Simulation summary

- Zn₄Co₂Y (I4/mmm, No. 139): DFT (r2SCAN) mean Bader charge on yttrium atoms 1.63 e, mean Bader charge on cobalt atoms -0.16 e, mean Bader charge on zinc atoms -0.33 e
- Ra3Ti2S7 (I4/mmm): r2SCAN+rVV10 mean Bader charge on radium atoms 1.54 e, mean Bader charge on titanium atoms 1.88 e, mean Bader charge on sulfur atoms -1.20 e
- Ba3LaAu4 (Pm): DFT (r2SCAN) mean Bader charge on barium atoms 1.19 e, mean Bader charge on lanthanum atoms 1.47 e, mean Bader charge on gold atoms -1.26 e
- Y₂Sc₂CBi₂ (I4/mmm, No. 139): DFT (r2SCAN) mean Bader charge on yttrium atoms 1.60 e, mean Bader charge on scandium atoms 1.51 e, mean Bader charge on carbon atoms -2.32 e, mean Bader charge on bismuth atoms -1.95 e
- C8H9N3 (P21/c): r2SCAN+rVV10 mean Bader charge on carbon atoms 0.32 e, mean Bader charge on hydrogen atoms 0.15 e, mean Bader charge on nitrogen atoms -1.29 e
- AlZn₄Sr₂Si₃ (P4̄m2, No. 115): DFT (r2SCAN) mean Bader charge on strontium atoms 1.36 e, mean Bader charge on zinc atoms -0.24 e, mean Bader charge on aluminum atoms 0.72 e, mean Bader charge on silicon atoms -0.83 e
- Sr₂BaSiO (P4/mmm, No. 123): r2SCAN+rVV10 mean Bader charge on barium atoms 1.18 e, mean Bader charge on strontium atoms 1.35 e, mean Bader charge on silicon atoms -2.36 e, mean Bader charge on oxygen atoms -1.53 e
- SrHf4S8 (R-3m): DFT (r2SCAN) mean Bader charge on strontium atoms 1.58 e, mean Bader charge on hafnium atoms 2.12 e, mean Bader charge on sulfur atoms -1.26 e
- In₆Mg₅Sc (Immm, No. 71): DFT (r2SCAN) mean Bader charge on scandium atoms 1.33 e, mean Bader charge on magnesium atoms 1.43 e, mean Bader charge on indium atoms -1.42 e
- AmCsTe₂ (R3̄m, No. 166): r2SCAN+rVV10 mean Bader charge on cesium atoms 0.76 e, mean Bader charge on americium atoms 1.51 e, mean Bader charge on tellurium atoms -1.13 e
- Zn₄AuMg₅ (P4/mmm, No. 123): DFT (r2SCAN) mean Bader charge on magnesium atoms 1.56 e, mean Bader charge on gold atoms -1.89 e, mean Bader charge on zinc atoms -1.48 e
- Ga₃Pd₂Ca₄ (C2/m, No. 12): DFT (r2SCAN) mean Bader charge on calcium atoms 1.28 e, mean Bader charge on palladium atoms -1.39 e, mean Bader charge on gallium atoms -0.77 e
- C₁₂H₁₈Cl₄N₄Zn (P1̄, No. 2): r2SCAN+rVV10 mean Bader charge on nitrogen atoms -1.33 e, mean Bader charge on hydrogen atoms 0.21 e, mean Bader charge on zinc atoms 1.15 e, mean Bader charge on carbon atoms 0.26 e, mean Bader charge on chlorine atoms -0.70 e
- Zn₂Pt₉Co (P4/mmm, No. 123): DFT (r2SCAN) mean Bader charge on cobalt atoms 0.79 e, mean Bader charge on platinum atoms -0.27 e, mean Bader charge on zinc atoms 0.81 e
- MgLa₄ (I4/m, No. 87): DFT (r2SCAN) mean Bader charge on lanthanum atoms 0.12 e, mean Bader charge on magnesium atoms -0.47 e
- ZrTeSe2 (P21/m): r2SCAN+rVV10 mean Bader charge on zirconium atoms 1.92 e, mean Bader charge on tellurium atoms -0.18 e, mean Bader charge on selenium atoms -0.87 e
- La4SnTe3 (I4/mmm): r2SCAN+rVV10 mean Bader charge on lanthanum atoms 1.51 e, mean Bader charge on tin atoms -1.79 e, mean Bader charge on tellurium atoms -1.42 e
- RbCsAs (Pmma, No. 51): r2SCAN+rVV10 mean Bader charge on cesium atoms 0.64 e, mean Bader charge on rubidium atoms 0.69 e, mean Bader charge on arsenic atoms -1.33 e
- Sc4FePd (C2/c): DFT (r2SCAN) mean Bader charge on scandium atoms 1.25 e, mean Bader charge on iron atoms -2.39 e, mean Bader charge on palladium atoms -2.61 e
- Ce₄GePo₃ (I4/mmm, No. 139): r2SCAN+rVV10 mean Bader charge on cerium atoms 1.46 e, mean Bader charge on germanium atoms -1.89 e, mean Bader charge on polonium atoms -1.31 e
- NiSbTe (Pmn2₁, No. 31): DFT (r2SCAN) mean Bader charge on nickel atoms -0.08 e, mean Bader charge on antimony atoms 0.28 e, mean Bader charge on tellurium atoms -0.20 e
- TiZrMg (Cmcm, No. 63): DFT (r2SCAN) mean Bader charge on magnesium atoms 1.09 e, mean Bader charge on zirconium atoms -0.86 e
- TiKRb₂Br₆ (Pmmn, No. 59): r2SCAN+U+rVV10 mean Bader charge on rubidium atoms 0.88 e, mean Bader charge on potassium atoms 0.83 e, mean Bader charge on titanium atoms 1.82 e, mean Bader charge on bromine atoms -0.74 e
- VMg₂Cl₆ (C2/m, No. 12): r2SCAN+U+rVV10 mean Bader charge on magnesium atoms 1.74 e, mean Bader charge on vanadium atoms 1.44 e, mean Bader charge on chlorine atoms -0.82 e